| compound | symmetry | system | theory | remark | transition level ε(0/2+) measured from the VBM [eV] | transition level ε(0/2+) measured down from the CBM [eV] |
|---|---|---|---|---|---|---|
| cubic ordered Mg0.75Hg0.25Se | P-43m | Se interstitial (Se_i) | HSE06 hybrid DFT | further charges may be stable | 0.47 | 1.86 |